{"compound": "Mn2MoF7 (manganese molybdenum fluoride)", "space_group": "P21", "method": "r2SCAN+U", "total spin moment [μB/formula unit]": 0.00}
{"compound": "Li2BaSnSe4 (lithium barium tin selenide)", "space_group": "I-42m", "method": "r2SCAN+rVV10", "total spin moment [μB/formula unit]": 0.00}
{"compound": "MnIrCoPb", "space_group": "Imm2", "method": "PBEsol", "remark": "another spin order may be lower", "total spin moment [μB/formula unit]": 5.05}
{"compound": "Cs2PbF6", "space_group": "P-3m1", "method": "r2SCAN", "total spin moment [μB/formula unit]": 0.00}